DFT results

* LaScZn4 (space group P6/mmm, no. 191): r2SCAN, with independent particles optical constant k of the film at 193 nm 2.24, real part of the film's complex refractive index at 193 nm 0.89, thickness giving an optical density (OD) of 3 at a wavelength of 193 nm 51 nm